We ran r²SCAN+rVV10 on amorphous aluminum hafnium oxide (Al0.95Hf0.05O1.525) (remark: a learned potential made the glass) and found that its vibrational entropy at 300 K is 1.60 k_B per atom and its zero-point vibrational energy (ZPVE) is 90.0 meV/atom.